DFT results

In4CuCoSc2 (space group Amm2, No. 38) by DFT-r2SCAN → electron occupation of the 3d subshell per scandium atom 1.8, centre of gravity of the occupied Sc 3d states with respect to the Fermi energy -1.64 eV, electron occupation of the 3d subshell per cobalt atom 8.0, centre of gravity of the occupied Co 3d states with respect to the Fermi energy -1.36 eV, electron occupation of the 3d subshell per copper atom 9.7, centre of gravity of the occupied Cu 3d states with respect to the Fermi energy -3.56 eV
Ga5AuSr2 (space group Cmcm, No. 63) by DFT-r2SCAN → electron occupation of the 5d subshell per gold atom 9.7, centre of gravity of the occupied Au 5d states with respect to the Fermi energy -4.89 eV, electron occupation of the 4s subshell per gallium atom 1.2, centre of gravity of the occupied Ga 4s states with respect to the Fermi energy -6.28 eV, electron occupation of the 4p subshell per gallium atom 2.3, centre of gravity of the occupied Ga 4p states with respect to the Fermi energy -3.08 eV
Rh7Ti4Ge6 (space group Im-3m, No. 229) by DFT-r2SCAN → electron occupation of the 4p subshell per germanium atom 2.9, centre of gravity of the occupied Ge 4p states with respect to the Fermi energy -4.16 eV
Zn3Pd4La2 (space group Cmce, No. 64) by DFT-r2SCAN → electron occupation of the 3d subshell per zinc atom 10, centre of gravity of the occupied Zn 3d states with respect to the Fermi energy -7.38 eV